Calculated properties

Calculations on BiScO3 [Pnma] with r2SCAN yield a hole mass (along c) of 3.5 m_e, a hole mass (along b) of 3.6 m_e and a hole mass (along a) of 3.8 m_e.

Calculations on free holes in AgCu2PS4 [I-42m] with r²SCAN + spin-orbit coupling yield a highest power factor over relaxation time (300 K) of 46 ×10¹⁰ W/(m K² s), a highest power factor over relaxation time (600 K) of 74 ×10¹⁰ W/(m K² s) and a highest power factor over relaxation time (900 K) of 80 ×10¹⁰ W/(m K² s).

With r²SCAN+rVV10, we obtain for ZnSnAs2(110) grown on InGaAs2(100) [zincblende (110)] a work of separation of 1.55 J/m², a shortest distance across of 2.44 Å and an interface dipole of -0.05 eV.

With r²SCAN+rVV10 with HSE06 band edges, we obtain for GdScO3(110) on top of Si2N2O(100) (remark: 4f levels left out) a valence offset (film less substrate) of 0.08 eV and a conduction offset (film less substrate) of -0.28 eV.

With r2SCAN, we obtain for MnCu12Zn3 [P4/mmm] a theoretical band gap of 0.00 eV.

Calculations on Sc5Nb2O12 [C2/m] with OFR2 yield a density of states within about 0.4 eV of the Fermi level of 0.064 states/eV per atom.

With r²SCAN+rVV10, we obtain for Ba6N3Te [P2_1/m] a net spin moment (with spin-orbit coupling) of 0.32 μB per formula unit.

Calculations on Sc4Mo2Al3C3 [C2/c] with r2SCAN yield a states at the Fermi level per eV per atom of its element (Sc 3d) of 0.46, a states at the Fermi level per eV per atom of its element (Mo 4d) of 0.74, a states at the Fermi level per eV per atom of its element (Al 3p) of 0.30 and a states at the Fermi level per eV per atom of its element (C 2p) of 0.13.